monoclinic Ce4TiO4Se4 in C2/m, #12
functional: r2SCAN meta-GGA
energy above the convex hull: 0.0 meV/atom
cohesive energy Ec: 6.16 eV/atom
total DOS at the Fermi energy: 0.78 per eV per atom
Sommerfeld constant without mass enhancement: 23.8 mJ/(mol K²)
ρ_calc: 5.98 g/cm³

tetragonal Ca2AgGa7 in P-4m2, #115
functional: r2SCAN meta-GGA
energy above the convex hull: 0.0 meV/atom
cohesive energy Ec: 3.11 eV/atom
total DOS at the Fermi energy: 0.23 per eV per atom
Sommerfeld constant without mass enhancement: 5.4 mJ/(mol K²)
ρ_calc: 5.67 g/cm³

Ba6NiPt2 in C2/m
functional: r²SCAN+rVV10
energy above the convex hull: 69 meV/atom
cohesive energy Ec: 3.80 eV/atom
total DOS at the Fermi energy: 0.46 per eV per atom
Sommerfeld constant without mass enhancement: 9.81 mJ/(mol K²)
ρ_calc: 5.40 g/cm³
ΔHf (incl. SOC): -0.373 eV/atom

hexagonal Nd2Zn6Ge3 in P-62m, #189
functional: r2SCAN meta-GGA
energy above the convex hull: 0.0 meV/atom
total DOS at the Fermi energy: 0.12 per eV per atom
Sommerfeld constant without mass enhancement: 3.2 mJ/(mol K²)
ρ_calc: 7.32 g/cm³

orthorhombic CaLaZnSi3 in Fmmm, #69
functional: r2SCAN meta-GGA
energy above the convex hull: 4 meV/atom
cohesive energy Ec: 4.21 eV/atom
total DOS at the Fermi energy: 0.32 per eV per atom
Sommerfeld constant without mass enhancement: 4.56 mJ/(mol K²)
ρ_calc: 4.27 g/cm³

tetragonal PdPt2Zn in P4/mmm, #123
functional: r2SCAN meta-GGA
energy above the convex hull: 25 meV/atom
cohesive energy Ec: 4.58 eV/atom
total DOS at the Fermi energy: 0.65 per eV per atom
Sommerfeld constant without mass enhancement: 6.08 mJ/(mol K²)
ρ_calc: 15.94 g/cm³
ΔHf (incl. SOC): -0.327 eV/atom

Ba12Pd6Sb in Im-3
functional: r2SCAN meta-GGA
energy above the convex hull: 47 meV/atom
cohesive energy Ec: 3.26 eV/atom
total DOS at the Fermi energy: 0.62 per eV per atom
Sommerfeld constant without mass enhancement: 27.7 mJ/(mol K²)
ρ_calc: 5.43 g/cm³
ΔHf (incl. SOC): -0.539 eV/atom

CoP3 skutterudite
functional: r2SCAN meta-GGA
energy above the convex hull: 0.0 meV/atom
cohesive energy Ec: 4.23 eV/atom
total DOS at the Fermi energy: 0.015 per eV per atom
Sommerfeld constant without mass enhancement: 0.12 mJ/(mol K²)
ρ_calc: 4.44 g/cm³
measured: density = 4.407 g/cm³ (x-ray)

orthorhombic NbRh6In5 in Cmmm, #65
functional: r2SCAN meta-GGA
energy above the convex hull: 12 meV/atom
cohesive energy Ec: 4.77 eV/atom
total DOS at the Fermi energy: 0.38 per eV per atom
Sommerfeld constant without mass enhancement: 10.8 mJ/(mol K²)
ρ_calc: 10.83 g/cm³

HfZr2Ni3Al3 in Amm2
functional: r2SCAN meta-GGA
energy above the convex hull: 0.0 meV/atom
cohesive energy Ec: 5.40 eV/atom
total DOS at the Fermi energy: 0.37 per eV per atom
Sommerfeld constant without mass enhancement: 7.83 mJ/(mol K²)
ρ_calc: 7.26 g/cm³
ΔHf (incl. SOC): -0.677 eV/atom

hexagonal U2Ga3Al in P63/mmc, #194
functional: r2SCAN meta-GGA
energy above the convex hull: 19 meV/atom
cohesive energy Ec: 4.18 eV/atom
total DOS at the Fermi energy: 0.42 per eV per atom
Sommerfeld constant without mass enhancement: 5.88 mJ/(mol K²)
ρ_calc: 10.32 g/cm³
ΔHf (incl. SOC): -0.329 eV/atom

tetragonal SrNiIn6 in P4/mmm, #123
functional: r2SCAN meta-GGA
energy above the convex hull: 25 meV/atom
cohesive energy Ec: 2.91 eV/atom
total DOS at the Fermi energy: 0.34 per eV per atom
Sommerfeld constant without mass enhancement: 6.32 mJ/(mol K²)
ρ_calc: 6.96 g/cm³